Formula & Symmetry & Case & Theory & Initial-state CLS [eV] \\
\hline
C₄H₆PtS₆ & No. 14 & C 1s core level, reference: graphite, in space group 194 & r2SCAN & 0.19 \\